Computed values

InGaSnF6 (P3m1), holes; r²SCAN + spin-orbit coupling; thermoelectric power at 900 K and a carrier density of 1e+18 cm⁻³ 822 μV/K; thermoelectric power at 900 K and a carrier density of 1e+19 cm⁻³ 624 μV/K; thermoelectric power at 900 K and a carrier density of 1e+20 cm⁻³ 425 μV/K; thermoelectric power at 900 K and a carrier density of 1e+21 cm⁻³ 224 μV/K
CrRuAs (P-62m); r²SCAN; bulk elastic modulus 176 GPa
2H-WS2 (P63/mmc), erbium incorporated on the tungsten sublattice (ErW), 1/8 substitution; DSH (remark: doubtful: the run may have ended in a false, metastable or unconverged electronic or spin state); net spin magnetization integrated over the cell 5.5 μ_B; maximum local spin moment 4.135 μ_B
6H-SiC(0001)/WP2 interface; r²SCAN with HSE06 band edges (remark: this method failed its lab check); Schottky barrier to the conduction band 1.13 eV; Schottky barrier to the valence band 1.78 eV
AgIn4I5 (R-3m); PBEsol0; calculated band gap 1.86 eV
Sr2GeO4 (Ama2); r²SCAN; 11 component of the elastic stiffness tensor in Voigt notation 126 GPa; 12 component of the elastic stiffness tensor in Voigt notation 55.8 GPa; 13 component of the elastic stiffness tensor in Voigt notation 47.5 GPa; 22 component of the elastic stiffness tensor in Voigt notation 85.7 GPa; 23 component of the elastic stiffness tensor in Voigt notation 70.3 GPa; 33 component of the elastic stiffness tensor in Voigt notation 164 GPa
CsTiO6Cl (P312), ε_biax = -1.2% in the (0001) plane; PET-OMAD-S (machine-learned potential); E(ε) − E(0) 3.413 meV per atom; avg. in-plane stress (+ = tension) -3.043 GPa
MgAuF5 (P-1); r²SCAN; 45 component of the elastic stiffness tensor in Voigt notation -23.8 GPa; 46 component of the elastic stiffness tensor in Voigt notation -1.6 GPa; 56 component of the elastic stiffness tensor in Voigt notation 6.0 GPa
Zr3Al4C6 (R-3m), holes; r²SCAN + spin-orbit coupling (remark: The undoped crystal's own electrons and holes change the coefficient by 10 μV/K or more up to 10²¹ per cm³ at 300 K, up to 10²¹ at 600 K and up to 10²¹ at 900 K, and the second set's often at heavier doping and lower temperature too. Those values hang on the overlap, and on giving electrons and holes the same relaxation time. r2SCAN can close a real gap. HSE06 gives these bands no gap); thermoelectric power at 900 K and a carrier density of 1e+18 cm⁻³ 4 μV/K; thermoelectric power at 900 K and a carrier density of 1e+19 cm⁻³ 4 μV/K; thermoelectric power at 900 K and a carrier density of 1e+20 cm⁻³ 4 μV/K; thermoelectric power at 900 K and a carrier density of 1e+21 cm⁻³ 7 μV/K
Ca2MnO4 (I4/mmm), gap: own, wavelength: 248, period: 100, width: 30, height: 150; r²SCAN with the gap of VASP's r²SCAN, with independent particles; index of refraction of the film at 248 nm 2.01; film k at 248 nm 0.68
Ga2Te3 (Imm2); r²SCAN+rVV10; specific heat at constant volume at 298 K 0.230 kJ/(kg K)
NH4La(C2O4)(SO4)·H2O (P21/c); r²SCAN+rVV10; nearest-neighbour bond length d(H–O) 0.98 Å; nearest-neighbour bond length d(N–H) 1.02 Å; nearest-neighbour bond length d(C–O) 1.25 Å; nearest-neighbour bond length d(S–O) 1.47 Å; nearest-neighbour bond length d(La–O) 2.45 Å
8H-SiC (P63mc), carbon self-interstitial (C_i); r²SCAN with HSE06 band edges; ZPL position for electron capture by a center of charge +2 1.59 eV; relaxation energy E_rel (electron capture, initial charge +2) 0.54 eV; photoluminescence peak energy for radiative recombination of a conduction-band electron with the defect in charge state +2 1.05 eV; emission FWHM at 300 K for electron capture in charge state +2 0.54 eV
Co2Al3 (I4/mmm); r²SCAN; lowest ω_opt(Γ) (< 0 if imaginary) 181.4 1/cm
Ni2ZrGe2 (I4/mmm); GGA-PBEsol; calculated band gap 0.00 eV
K2PdCl4 (P4/mmm); r²SCAN+rVV10; rms atomic displacement of potassium per Cartesian direction at 0 K 0.066 Å; rms atomic displacement of palladium per Cartesian direction at 0 K 0.045 Å; rms atomic displacement of chlorine per Cartesian direction at 0 K 0.062 Å